Calculated properties

r²SCAN gives IrRuCa<sub>2</sub>O<sub>6</sub> (#14) a unit cell volume (20 atoms) of 227.6 Å³ and a volume per atom of 11.38 Å³.
PBEsol predicts that HfTaTiO6 (Imm2) has a unit cell volume of 180.3 Å³, a number of formula units Z of 2 and a volume per atom of 10.02 Å³.
HSE06 predicts that CuCaGe (#129) has a unit cell volume of 122.0 Å³ and a number of atoms in the cell of 6.
SevenNet-0 (machine-learned potential) gives PdAuAgIn (P42/mmc) a unit cell volume (8 atoms) of 143.8 Å³ and a volume per atom of 17.97 Å³.
r²SCAN predicts that ullmannite-type IrBiSe has a unit cell volume of 255.5 Å³ and a number of atoms in the cell of 12.
PET-OMAD-S (machine-learned potential) predicts that Al3B4N5As2 (Imm2) has a unit cell volume of 275.1 Å³ and a number of atoms in the cell of 28.
r2SCAN+rVV10 predicts that AlMn<sub>4</sub>GeC<sub>2</sub> (#187) has a unit cell volume (8 atoms) of 88.64 Å³.
r2SCAN+rVV10 gives Cs2KNp3S8 (R3m) a unit cell volume (hexagonal axes, Z = 3) of 1401 Å³.
MACE-MPA-0 (machine-learned potential) predicts that Hf2ZrRu3Ge2Si (Amm2) has a unit cell volume (18 atoms) of 291.2 Å³.
WC gives Ti<sub>3</sub>ZrN<sub>4</sub> (#12) a unit cell volume of 161.2 Å³ and a number of formula units Z of 2.
rSCAN gives Ni<sub>3</sub>ZrB (#221) a unit cell volume of 59.59 Å³ and a number of atoms in the cell of 5.
PET-OMAD-S (machine-learned potential) gives Au<sub>4</sub>NaSb<sub>2</sub> (#166) a unit cell volume (hexagonal axes, 21 atoms) of 455.4 Å³.
r²SCAN gives Zn<sub>4</sub>AuAgZr<sub>2</sub> (#38) a unit cell volume of 271.3 Å³, a number of atoms in the cell of 16 and a volume per atom of 16.96 Å³.
r2SCAN+rVV10 predicts that GeTa<sub>2</sub>O<sub>7</sub> (#72) has a unit cell volume of 533.2 Å³ and a number of formula units Z of 4.
r²SCAN gives CeRhZn (Pnma) a unit cell volume (24 atoms) of 466.1 Å³.
r2SCAN+rVV10 predicts that IrCs<sub>2</sub>Br<sub>6</sub> (#225) has a unit cell volume of 1166 Å³ and a number of formula units Z of 4.
r²SCAN gives Hf<sub>3</sub>Sc<sub>2</sub> (#63) a unit cell volume (20 atoms) of 462.8 Å³.
r²SCAN gives Rh<sub>2</sub>GeAs (#26) a unit cell volume (Z = 2) of 122.7 Å³ and a volume per atom of 15.34 Å³.
PBE predicts that B<sub>2</sub>AlP<sub>2</sub>As (#156) has a unit cell volume (Z = 1) of 92.27 Å³.
MACE-MPA-0 (machine-learned potential) predicts that Al<sub>4</sub>SbSe<sub>3</sub> (#139) has a unit cell volume of 336.3 Å³ and a number of atoms in the cell of 16.
PBEsol predicts that Sn<sub>2</sub>Li<sub>7</sub> (#65) has a unit cell volume (36 atoms) of 618.6 Å³ and a volume per atom of 17.18 Å³.
PET-OMat-S (machine-learned potential) predicts that RbCeS2 (R-3m) has a unit cell volume (hexagonal axes, 12 atoms) of 362.9 Å³.
r²SCAN predicts that Cu<sub>2</sub>CaSrH<sub>6</sub> (#15) has a unit cell volume of 482.8 Å³, a number of formula units Z of 4 and a volume per atom of 12.07 Å³.
r²SCAN gives Zn<sub>3</sub>Ca<sub>2</sub>Ba<sub>2</sub>As<sub>3</sub>F<sub>5</sub> (#166) a unit cell volume (hexagonal axes) of 1774 Å³, a number of formula units Z of 6 and a volume per atom of 19.71 Å³.